Computed values

Task: estimate the SevenNet-l3i5 (machine-learned potential) result for Zr3Mn3Ir3SiGe2 (Imm2) (remark: doubtful: it relaxed to a cell whose proportions differ from the given one's by over 8%).
Answer: unit-cell volume 359.2 Å³ and number of formula units Z 2

Q: What does PET-OMat-S (machine-learned potential) give for MnIrBr6 (manganese iridium bromide) (R-3)?
A: The unit-cell volume (hexagonal axes, 24 atoms) is 629.0 Å³.

Task: estimate the r2SCAN result for the Ta-W compound TaW (Cmmm).
Answer: unit-cell volume (4 atoms) 67.41 Å³

Task: estimate the HSE06 result for Be3HgTe2S2 (Cmm2).
Answer: unit-cell volume (16 atoms) 334.5 Å³

Q: What does PBEsol give for C54 titanium disilicide (Fddd)?
A: The unit-cell volume is 331.0 Å³ and the number of atoms in the cell is 24.

Task: estimate the PET-OMat-S (machine-learned potential) result for the Nb-V-Co compound NbV4Co5 (P4/mmm).
Answer: unit-cell volume (10 atoms) 122.3 Å³

Task: estimate the PET-OMat-S+D3(BJ) (machine-learned potential) result for C20H18F2N2O4 (P-1).
Answer: unit-cell volume (Z = 2) 821.6 Å³ and volume per atom 8.931 Å³

Task: estimate the r2SCAN+U result for FePuF6 (iron plutonium fluoride) (P-1).
Answer: unit-cell volume (Z = 1) 111.1 Å³ and volume per atom 13.89 Å³

Q: What does PBE give for ScSn2NbO6 (Amm2)?
A: The unit-cell volume is 288.4 Å³ and the number of formula units Z is 2.

Task: estimate the r2SCAN result for AcAl2Si2 (actinium aluminum silicide) (P4/nmm).
Answer: unit-cell volume (10 atoms) 212.1 Å³

Q: What does PET-OMat-S (machine-learned potential) give for the Ti-Mo compound TiMo2 (P2_1/m)?
A: The unit-cell volume is 95.67 Å³ and the number of formula units Z is 2.

Q: What does PBE give for titanium monosilicide (TiSi) (Cmmm)?
A: The unit-cell volume (4 atoms) is 58.53 Å³ and the volume per atom is 14.63 Å³.

Q: What does MS2 give for cubic BaZrO3 (Pm-3m)?
A: The unit-cell volume (5 atoms) is 74.02 Å³ and the volume per atom is 14.80 Å³.

Task: estimate the r2SCAN result for Ti4NiCu3 (Pmm2).
Answer: unit-cell volume (Z = 1) 111.6 Å³

Task: estimate the r2SCAN+rVV10 result for Cd2TeS (P3m1).
Answer: unit-cell volume (4 atoms) 118.4 Å³

Q: What does r2SCAN give for Rb2KAlF6 (rubidium potassium aluminum fluoride) (Fm-3m)?
A: The unit-cell volume is 647.6 Å³ and the number of atoms in the cell is 40.

Q: What does r2SCAN give for Sc6PdSi2 (scandium palladium silicide) (P-62m)?
A: The unit-cell volume is 184.4 Å³, the number of atoms in the cell is 9 and the volume per atom is 20.49 Å³.

Q: What does r2SCAN+rVV10 give for RbAgZnSb4 (rubidium silver zinc antimonide) (F222)?
A: The unit-cell volume is 1810 Å³ and the number of atoms in the cell is 56.

Q: What does EAM (force field) give for the W-Fe-Pt compound WFePt2 (P4/mmm)?
A: The unit-cell volume (4 atoms) is 58.68 Å³.

Q: What does r2SCAN+rVV10 give for C16H8O3 (P2_12_12_1)?
A: The unit-cell volume (Z = 4) is 1050 Å³.

Task: estimate the r2SCAN result for the Au-Cu-Sn compound AuCu2Sn (Amm2).
Answer: unit-cell volume (Z = 4) 255.7 Å³

Q: What does r2SCAN give for the Mg-Pd compound MgPd5 (C2/m)?
A: The unit-cell volume (Z = 2) is 181.0 Å³ and the volume per atom is 15.08 Å³.

Task: estimate the PBE result for YGa4N5 (R-3m).
Answer: unit-cell volume (hexagonal axes, Z = 3) 327.2 Å³ and volume per atom 10.91 Å³

Task: estimate the r2SCAN result for La5Rh2Ge (lanthanum rhodium germanide) (I4/mcm).
Answer: unit-cell volume (Z = 4) 875.5 Å³

Q: What does r2SCAN give for NaLuCd2Te4 (sodium lutetium cadmium telluride) (P-3m1)?
A: The unit-cell volume is 265.1 Å³ and the number of formula units Z is 1.

Task: estimate the r2SCAN result for Pt3Ga5Ge (C2/c).
Answer: unit-cell volume (36 atoms) 630.0 Å³

Task: estimate the r2SCAN result for CdAlSbSe (R3m).
Answer: unit-cell volume (hexagonal axes, Z = 3) 348.0 Å³ and volume per atom 29.00 Å³

Q: What does r2SCAN give for BaPd(PO4)2 (R-3)?
A: The unit-cell volume (hexagonal axes) is 454.3 Å³, the number of atoms in the cell is 36 and the volume per atom is 12.62 Å³.

Q: What does r2SCAN give for In6SbAs2P3 (P31m)?
A: The unit-cell volume is 337.1 Å³ and the number of atoms in the cell is 12.

Task: estimate the LDA result for cinnabar-type cadmium(II) telluride.
Answer: unit-cell volume (Z = 3) 177.1 Å³

Task: estimate the r2SCAN+rVV10 result for NbRuS4 (niobium ruthenium sulfide) (C2/m).
Answer: unit-cell volume 456.7 Å³, number of atoms in the cell 24 and volume per atom 19.03 Å³

Q: What does PBEsol give for Ti2Ni (Fd-3m)?
A: The unit-cell volume (Z = 32) is 1384 Å³.